First-principles data

| Compound | Symmetry | System | Method | Total EPC strength λ | Conduction-electron mean free path at 300 K [nm] |
|---|---|---|---|---|---|
| WVGeSi3 | Cm | - | r2SCAN | 0.213 | 10.88 |
| TaAl2 | Cmcm, orthorhombic | - | r2SCAN | 0.267 | 13.48 |
| MgCdAg2 | Fm-3m, cubic | - | r2SCAN | 0.284 | 22.26 |
| WMoRu3Ag3 | Amm2, orthorhombic | lattice fixed to that of WMoRu3Ir3 | PBEsol | 0.364 | 4.955 |